Simulation summary

DFT-r2SCAN predicts that double perovskite La2ZnIrO6 has a square root of the a-axis mean-square displacement of Ir at 298 K of 0.057 Å, a u_rms(Ir) along b at 298 K of 0.058 Å, a root mean square atomic displacement (Ir, ∥ c, 298 K) of 0.058 Å, a square root of the a-axis mean-square displacement of O at 298 K of 0.086 Å, a u_rms(O) along b at 298 K of 0.091 Å and a root mean square atomic displacement (O, ∥ c, 298 K) of 0.087 Å.